| Crystal | Symmetry | System | Functional | Remark | Result |
|---|---|---|---|---|---|
| C$_{12}$H$_{10}$Cl$_2$N$_4$Zn | C2/c, #15 | - | r²SCAN+rVV10 | - | stiffness matrix element C$_{44}$ 4.8 GPa; stiffness matrix element C$_{55}$ 3.4 GPa; stiffness matrix element C$_{66}$ 6.6 GPa; stiffness matrix element C$_{15}$ -0.4 GPa; stiffness matrix element C$_{25}$ 2.4 GPa; stiffness matrix element C$_{35}$ 7.2 GPa |
| spinel Y$_2$MgS$_4$ | - | Ca$_{Y}$, growth conditions most conducive to defect formation | r²SCAN with HSE06 band edges | further charges may be stable | formation energy (E$_F$ = E$_g$/2) 0.72 eV |